| Crystal | Space group | System | Theory | Remark | Result |
|---|---|---|---|---|---|
| Cu2ScZn5 | Immm, no. 71 | - | r²SCAN | - | elastic stiffness constant C44 74.4 GPa; elastic stiffness constant C55 56.5 GPa; elastic stiffness constant C66 65.6 GPa |
| trivanadium heptaoxide (V3O7) | I4/mmm, no. 139 | - | r²SCAN | - | G 69 GPa; Young's modulus E 182 GPa |
| As6BaPb8 | R-3, no. 148 | - | r2SCAN+rVV10 | - | electron occupation of the 5p subshell per barium atom 5.9; mean energy of the filled barium 5p states measured from the Fermi level -13.65 eV; electron occupation of the 6s subshell per lead atom 1.8; mean energy of the filled lead 6s states measured from the Fermi level -8.21 eV; electron occupation of the 6p subshell per lead atom 2.0; electron occupation of the 4s subshell per arsenic atom 1.7 |
| Cl8CsH2Mo | P-1, no. 2 | - | r2SCAN+U+rVV10 | - | average Cs Bader charge 0.89 e; average Mo Bader charge 2.18 e; average H Bader charge 0.37 e; average Cl Bader charge -0.47 e |
| TaP | P-6m2 | - | r²SCAN | - | real part of the dielectric function at 633 nm 13; imaginary part of the relative permittivity at 633 nm 22 |
| amorphous Si91B9 oxynitride with 71% N | - | - | r2SCAN+rVV10 | a learned potential made the glass | mean Born charge of B 2.07 e; mean Born charge of N -2.29 e; mean Born charge of O -1.94 e; mean Born charge of Si 3.27 e |
| FeH4Na2 | I4/mmm, no. 139 | - | LDA | doubtful | maximum local spin moment 1.049 Bohr magnetons |
| Co2F6Li | P42nm, no. 102 | - | HSE06 | - | magnitude of the largest Co magnetic moment within atomic spheres 3.19 Bohr magnetons; magnitude of the largest F magnetic moment within atomic spheres 0.12 Bohr magnetons |
| PdCoCu4 | Pmmm | - | SevenNet-l3i5 (machine-learned potential) | - | frequency of the lowest Γ-point optical mode (negative values denote imaginary frequencies) 63.58 cm^-1 |
| Mn3O24P6W | R3, no. 146 | - | r2SCAN+U | - | magnetic moment per atom 0.09 μB per atom |
| As2AuBa2Ni | P-6m2, no. 187 | - | r2SCAN+rVV10 | - | G 32.5 GPa; Young's modulus E 83.5 GPa; Poisson's ratio (μ) 0.29; mass density 7.37 g/cm3; incompressibility K 63.8 GPa; universal anisotropy 0.11 |
| MgCoF4 | I41md | - | r2SCAN+U shifted to the HSE06 gap | - | n(E ⊥ c) at 589 nm 1.46; nc(589 nm) 1.48 |
| La4N2S3 | C2/c, no. 15 | - | r²SCAN | - | La rms displacement from equilibrium along a, ⟨u_a²⟩^(1/2), at 298 K 0.080 Å; rms displacement u_rms of La along [010] at T = 298 K 0.078 Å; rms displacement of La along c at 298 K 0.092 Å; N rms displacement from equilibrium along a, ⟨u_a²⟩^(1/2), at 298 K 0.088 Å; rms displacement u_rms of N along [010] at T = 298 K 0.086 Å; rms displacement of N along c at 298 K 0.095 Å |
| AgPO3 | P21/c | Ag vacancy, in the growth that favours it most | r2SCAN with HSE06 band edges | further charges may be stable | defect formation energy E^f for a mid-gap Fermi level -0.16 eV |
| Ag3SbSe3 | P21/c, no. 14 | - | r²SCAN | - | E(VB) − E(VB−1) 0.00 eV |
| W2CuAl4Si | P-4m2 | - | r²SCAN | - | E_f -0.14 eV per atom |
| CCr2La2Si2 | I4/mmm, no. 139 | - | HSE06 | - | DOS near EF (about ±0.4 eV) 0.391 states/eV per atom |
| vanadium mononitride (VN) | I41md, no. 109 | free carriers (electrons) | HSE06 with spin–orbit coupling | - | thermopower S with 1e+18 carriers/cm³ at 600 K 90 uV/K; thermopower S with 1e+19 carriers/cm³ at 600 K -349 uV/K; thermopower S with 1e+20 carriers/cm³ at 600 K -306 uV/K; thermopower S with 1e+21 carriers/cm³ at 600 K -147 uV/K |
| Si0.3636N0.1818O0.4545 glass | - | Zr dopant on a Si site, EF pinned at the VBM, reservoirs: ω-Zr and elemental Si, site-averaged | r²SCAN | the same calculation in HSE06 failed its lab check in oxides; a learned potential made the glass | formation energy in charge state +1 -0.01 eV; formation energy in charge state 0 -0.28 eV; formation energy in charge state -1 3.53 eV |
| Li2PbRaSe4 | I-42m, no. 121 | - | HSE06 | - | volume per atom 28.7 Å3/atom |
| hexagonal NiSb(10-11) with a cubic Na(100) overlayer, coincidence cell 3 | - | - | r2SCAN+rVV10 | - | W_sep 1.41 J/m²; shortest nearest-neighbour distance across the interface 2.82 Å; Φ(film) − Φ(substrate) -1.78 eV |
| LaInTe2 | R3m | - | r2SCAN with spin–orbit coupling | - | valence-band spin splitting 0.00 meV; valence-band spin-splitting constant 0.16 eV Å; energy separation of the spin-split conduction bands 0.00 meV; CB spin-splitting coefficient α 0.11 eV Å |
| orthorhombic EuNiO3 perovskite | - | - | r2SCAN+U | - | theoretical energy gap for the semiconducting spin direction 2.85 eV |
| C11H9F2NO3 | P21, no. 4 | - | r2SCAN+rVV10 | - | energy above hull (E_hull) 256 meV per atom; atomization energy per atom 5.09 eV per atom; mass density 1.63 g/cm3 |
| AsPSnZn | I212121, no. 24 | - | r²SCAN | - | lattice vibrational free energy at 50 K 34 meV per atom; lattice vibrational free energy at 100 K 30 meV per atom; lattice vibrational free energy at 200 K 12 meV per atom; lattice vibrational free energy at 298 K -17 meV per atom; lattice vibrational free energy at 600 K -148 meV per atom; lattice vibrational free energy at 1000 K -380 meV per atom |
| AlH6NaSr | F-43m, no. 216 | shear strain of +4.5% between the [001] and [110] directions | r²SCAN | - | average nearest-neighbor distance ⟨dNN⟩ 1.918 Å; minimum distance from Na to its nearest neighbors 2.568 Å; first-shell Na bond distance (max.) 2.676 Å |
| Sr5Au2O8 | I4/mmm | - | r²SCAN | - | lattice vibrational free energy at 50 K 50 meV per atom; lattice vibrational free energy at 100 K 47 meV per atom; lattice vibrational free energy at 200 K 33 meV per atom; lattice vibrational free energy at 298 K 11 meV per atom; lattice vibrational free energy at 600 K -98 meV per atom; lattice vibrational free energy at 1000 K -299 meV per atom |
| AgGaMg | P-62m, no. 189 | - | r²SCAN | - | N_4d(EF) of Ag in states/(eV·Ag atom) 0.041; N_4s(EF) of Ga in states/(eV·Ga atom) 0.067; N_4p(EF) of Ga in states/(eV·Ga atom) 0.45 |
| B6Nb5(021) surface | Cmmm, no. 65 | top layer a half-occupied layer of Nb, then B | r²SCAN | - | vacuum work function 4.62 eV |
| SrMgF4 | Cmcm | - | r²SCAN | - | a-axis hole effective mass 3.4 m₀; hole effective mass along the c axis 22 m₀ |
| CsHg3F9 | P6/mmm | - | r²SCAN | - | nearest-neighbour Hg–F distance 2.15 Å; nearest-neighbour Cs–F distance 3.51 Å |
| MnRb2S4Sn | I-42m, no. 121 | - | LDA | doubtful: it includes the strain energy of another functional's geometry | E_f -0.89 eV per atom |